* Al2O3 (R-3): HSE06 cell volume (hexagonal axes) 267.0 Å³, number of formula units Z 6
* In2S2Te (I41md): TPSS cell volume (20 atoms) 666.0 Å³
* AlInB2PAs3 (Cm): HSE06 cell volume (Z = 2) 294.4 Å³
* LaPt (Cmcm): r²SCAN cell volume 202.2 Å³, number of formula units Z 4
* Sc2YAlO6 (R3): MACE-MPA-0 (machine-learned potential) cell volume (hexagonal axes) 346.7 Å³, number of formula units Z 3
* BaCoF4 (Cmc21): r2SCANh cell volume (24 atoms) 355.4 Å³
* Ba3AgRu2O9 (P63/mmc): r²SCAN cell volume (Z = 2) 440.1 Å³
* Li3CaGaTe4 (P-43m): PET-OMAD-S (machine-learned potential) cell volume 262.5 Å³, number of formula units Z 1
* CsOsTeO6 (P2/c): r2SCAN+rVV10 cell volume 526.0 Å³, number of atoms in the cell 36
* HfNiGe2Si2 (F222): PBEsol cell volume (Z = 4) 363.5 Å³
* LiMgMnV6O12 (Imma): HSE06 cell volume (84 atoms) 894.6 Å³
* CoNi3Ge2Si2 (Pmn21): r²SCAN cell volume (16 atoms) 199.4 Å³
* CdS (P63mc): Stillinger-Weber (force field) cell volume (Z = 16) 794.7 Å³, volume per atom 24.83 Å³
* GeSiC2 (P-6m2): r2SCAN+rVV10 cell volume 60.26 Å³, number of formula units Z 1
* Ba3O2S (P-3m1): HSE06 cell volume 147.1 Å³, number of formula units Z 1, volume per atom 24.51 Å³
* orthorhombic NiSe2: r²SCAN cell volume (6 atoms) 111.9 Å³, volume per atom 18.65 Å³
* D019 Fe3Ge (P63/mmc): r²SCAN cell volume (8 atoms) 98.08 Å³, volume per atom 12.26 Å³
* Ta2O5 (Pbam): PBE cell volume (Z = 2) 246.2 Å³
* Ca2GaGe (Amm2): PBEsol cell volume (8 atoms) 198.0 Å³
* WMoO6 (Pmma): PET-OMAD-S (machine-learned potential) cell volume (16 atoms) 223.1 Å³
* ScRhTe (F-43m): PBEsol cell volume (Z = 4) 241.5 Å³
* Mg(NO3)2 (Pa-3): PBEsol cell volume 433.4 Å³, number of atoms in the cell 36
* Ba3CdTe2O9 (P-3m1): r²SCAN cell volume 227.7 Å³, number of formula units Z 1
* U2Cu2In (P4/mbm): PBEsol (remark: not the ground state) cell volume (10 atoms) 193.3 Å³, volume per atom 19.33 Å³
* CdZnS2 (P3m1): Stillinger-Weber (force field) cell volume 88.62 Å³, number of formula units Z 1
* V3S4 (C2/m): r²SCAN cell volume (Z = 2) 232.5 Å³, volume per atom 16.61 Å³
* Sc2Ti2O7 (Fd-3m): SevenNet-l3i5 (machine-learned potential) cell volume 964.7 Å³, number of formula units Z 8, volume per atom 10.96 Å³
* Zr2Pd2InBi (I-42d): r²SCAN cell volume (Z = 4) 530.6 Å³
* alpha-GaN: PBE+D3 cell volume (4 atoms) 46.81 Å³
* Ba2CdAs2 (Cmc21): PBE cell volume (Z = 4) 665.2 Å³, volume per atom 33.26 Å³
* Mg2Y6N (Fm-3m): r2SCAN+SOC cell volume 967.8 Å³, number of atoms in the cell 36, volume per atom 26.88 Å³
* RuCuAl2 (Fm-3m): r²SCAN cell volume (Z = 4) 209.1 Å³, volume per atom 13.07 Å³